DFT results

CsAmSe₂ (R3̄m, No. 166) | r2SCAN+rVV10 | unscreened Drude plasma energy: 1.43 eV | solar absorptivity of the opaque material: 81 % | visible light transmission (VLT) through a 10 nm film: 71 % | average interband ε₂ between 800 and 2500 nm: 1.5
MoCr (Imma) | r2SCAN | unscreened Drude plasma energy: 4.79 eV | minimum Drude plasma frequency over polarization directions: 4.11 eV | energy of the lowest-lying plasmon: 10.83 eV | solar absorptivity of the opaque material: 39 % | visible light transmission (VLT) through a 10 nm film: 10 % | spectral width of the indefinite-permittivity range: 0.00 eV
RbNaN₄ (I4₁/amd, No. 141) | r2SCAN | unscreened Drude plasma energy: 2.00 eV | minimum Drude plasma frequency over polarization directions: 1.11 eV | energy of the lowest-lying plasmon: 2.34 eV | width of the transparent region above the plasmon frequency: 5.04 eV | −ε1/ε2 at 633 nm: 6.2 | solar absorptivity of the opaque material: 41 %
Sc₄AgInAl₂ (R3̄m, No. 166) | r2SCAN | unscreened Drude plasma energy: 2.88 eV | energy of the lowest-lying plasmon: 13.04 eV | −ε1/ε2 at 633 nm: 0.04 | solar absorptivity of the opaque material: 47 % | visible light transmission (VLT) through a 10 nm film: 26 % | spectral width of the indefinite-permittivity range: 0.00 eV
Ti6P2O (C2/m) | r2SCAN | unscreened Drude plasma energy: 2.77 eV | minimum Drude plasma frequency over polarization directions: 1.98 eV | energy of the lowest-lying plasmon: 19.51 eV | solar absorptivity of the opaque material: 43 % | visible light transmission (VLT) through a 10 nm film: 20 % | spectral width of the indefinite-permittivity range: 0.00 eV
Fe₆GeSi (P4/mmm, No. 123) | r2SCAN | unscreened Drude plasma energy: 6.13 eV | solar absorptivity of the opaque material: 40 % | visible light transmission (VLT) through a 10 nm film: 24 % | average interband ε₂ between 800 and 2500 nm: 15
CaY₂Zn (P4/mmm, No. 123) | r2SCAN | unscreened Drude plasma energy: 1.48 eV | energy of the lowest-lying plasmon: 11.28 eV | −ε1/ε2 at 633 nm: 0.43 | solar absorptivity of the opaque material: 41 % | visible light transmission (VLT) through a 10 nm film: 34 % | spectral width of the indefinite-permittivity range: 0.00 eV
SrPdPt₂Ge₂ (P3̄m1, No. 164) | r2SCAN | unscreened Drude plasma energy: 5.85 eV | minimum Drude plasma frequency over polarization directions: 1.84 eV | energy of the lowest-lying plasmon: 13.70 eV | −ε1/ε2 at 633 nm: 0.31 | solar absorptivity of the opaque material: 38 %
Ca₂Pd₄AlSi₃ (P4̄m2, No. 115) | r2SCAN | unscreened Drude plasma energy: 5.15 eV | minimum Drude plasma frequency over polarization directions: 4.45 eV | energy of the lowest-lying plasmon: 14.74 eV | −ε1/ε2 at 633 nm: 0.93 | solar absorptivity of the opaque material: 31 % | visible light transmission (VLT) through a 10 nm film: 40 %
Ba₃Ag₉Al₂ (Immm, No. 71) | r2SCAN | unscreened Drude plasma energy: 3.55 eV | minimum Drude plasma frequency over polarization directions: 2.58 eV | energy of the lowest-lying plasmon: 7.57 eV | −ε1/ε2 at 633 nm: 0.69 | solar absorptivity of the opaque material: 35 % | visible light transmission (VLT) through a 10 nm film: 38 %
ZrZnGaAl (Pmmm, No. 47) | r2SCAN | unscreened Drude plasma energy: 5.73 eV | minimum Drude plasma frequency over polarization directions: 5.62 eV | energy of the lowest-lying plasmon: 15.69 eV | solar absorptivity of the opaque material: 46 % | visible light transmission (VLT) through a 10 nm film: 19 % | spectral width of the indefinite-permittivity range: 0.00 eV
Mg₃Pd₂Au (P4/mmm, No. 123) | r2SCAN | unscreened Drude plasma energy: 7.45 eV | minimum Drude plasma frequency over polarization directions: 7.32 eV | energy of the lowest-lying plasmon: 13.85 eV | −ε1/ε2 at 633 nm: 1.5 | solar absorptivity of the opaque material: 20 % | visible light transmission (VLT) through a 10 nm film: 39 %
TiPd₅Sn (P4/mmm, No. 123) | r2SCAN | unscreened Drude plasma energy: 2.46 eV | energy of the lowest-lying plasmon: 9.15 eV | −ε1/ε2 at 633 nm: 0.08 | solar absorptivity of the opaque material: 37 % | visible light transmission (VLT) through a 10 nm film: 11 % | spectral width of the indefinite-permittivity range: 0.00 eV
Er4YAl15 (R-3m) | r2SCAN | unscreened Drude plasma energy: 3.96 eV | minimum Drude plasma frequency over polarization directions: 3.85 eV | energy of the lowest-lying plasmon: 15.20 eV | −ε1/ε2 at 633 nm: 0.03 | solar absorptivity of the opaque material: 37 % | visible light transmission (VLT) through a 10 nm film: 14 %
RhZn₁₅ (P6̄m2, No. 187) | r2SCAN | unscreened Drude plasma energy: 6.31 eV | energy of the lowest-lying plasmon: 13.73 eV | −ε1/ε2 at 633 nm: 0.26 | solar absorptivity of the opaque material: 28 % | visible light transmission (VLT) through a 10 nm film: 13 % | spectral width of the indefinite-permittivity range: 0.00 eV
Sc2OsIr (Fm-3m) | r2SCAN | unscreened Drude plasma energy: 7.10 eV | energy of the lowest-lying plasmon: 12.63 eV | −ε1/ε2 at 633 nm: 0.01 | solar absorptivity of the opaque material: 42 % | visible light transmission (VLT) through a 10 nm film: 32 % | average interband ε₂ between 800 and 2500 nm: 4.1